- trigonal CoPdCu (space group P-3m1): EAM (force field) cell volume (Z = 2) 77.05 Å³
- rocksalt vanadium monohydride (space group Fm-3m): SevenNet-0 (machine-learned potential) cell volume V (Z = 4) 61.38 Å³, volume per atom 7.672 Å³
- Co2P2SeS (space group P21): PBEsol+U cell volume 161.8 Å³, number of formula units Z 2, volume per atom 13.48 Å³
- triclinic Li2AlGaSeTe3 (space group P1): MACE-MPA-0+D3(BJ) (machine-learned potential) conventional cell volume (8 atoms) 217.0 Å³
- ferroelectric lithium tantalate: PBEsol unit cell volume (hexagonal axes, 30 atoms) 315.8 Å³
- BaGa2Al4 (space group Cmmm): LDA unit cell volume 282.6 Å³, number of atoms in the cell 14, volume per atom 20.19 Å³
- cubic CdY (space group Pm-3m): PBEsol cell volume V (2 atoms) 50.27 Å³
- Mn5CoNi4 (space group P4/m): r²SCAN unit cell volume (Z = 1) 123.3 Å³
- cubic indium bismuthide (InBi) (space group Fm-3m): LDA unit cell volume (8 atoms) 232.6 Å³
- bct silicon (space group I4/mmm): r²SCAN conventional cell volume (8 atoms) 170.8 Å³
- YO(OH) (space group P21/m): r²SCAN unit cell volume (Z = 2) 88.32 Å³
- rutile-type ruthenium dioxide: PBE unit cell volume 63.60 Å³, number of formula units Z 2, volume per atom 10.60 Å³
- tetragonal Pb2FeCl2F4 (space group I4/mmm): r²SCAN cell volume (18 atoms) 331.7 Å³
- orthorhombic FeCoB (space group Ima2): PBEsol volume of the conventional unit cell (Z = 4) 102.5 Å³
- orthorhombic Sn4Cd2Te5S (space group Cmmm): r²SCAN cell volume V 724.5 Å³, number of atoms in the cell 24, volume per atom 30.19 Å³
- CaMgSn2O6 (space group Imm2): SevenNet-0+D3(BJ) (machine-learned potential) unit cell volume 242.7 Å³, number of formula units Z 2, volume per atom 12.14 Å³